First-principles data

At the r2SCAN level, Ti4N3 in Cmmm shows a heat of formation of -1.75 eV/atom.

At the MACE-MPA-0 (machine-learned potential) level, AuPtTaMg in P4/mmm (periodic 2/2 multilayer) shows a heat of formation of -0.52 eV/atom.

At the r2SCAN level, Nb7Fe6 in R-3m shows a heat of formation of -0.02 eV/atom.

According to r2SCAN, PtFrIO6 in P312 has a heat of formation of -0.76 eV/atom.

At the rMS-RPBEl level, SnSi3Ge4 in P3m1 (remark: doubtful: it includes the strain energy of another functional's geometry) shows a heat of formation of 0.09 eV/atom.

At the LDA level, SnGeSeTe in Pmn2_1 shows a heat of formation of -0.20 eV/atom.

At the r²SCAN+U level, rutile molybdenum dioxide shows a heat of formation of -2.05 eV/atom. Measurements on it find a formation enthalpy of -130 kcal/mol (tetragonal, TiO2 type, 298 K).

At the HSE06 level, Sn2CdBr6 in P-31m (remark: doubtful: it includes the strain energy of another functional's geometry) shows a heat of formation of -0.89 eV/atom.

At the r2SCAN level, CuAs2O6 in C2/m shows a heat of formation of -1.16 eV/atom.

According to r2SCAN, CuLi4Ni7 in Pm has a heat of formation of 0.05 eV/atom.

At the r²SCAN+rVV10 level, a random substitutional alloy of MoxHf1−xSe2 (x = 0.85) in R3m shows a heat of formation of -0.80 eV/atom.

According to r2SCAN, Zn3CuRb4F12 in I4/mmm has a heat of formation of -2.70 eV/atom.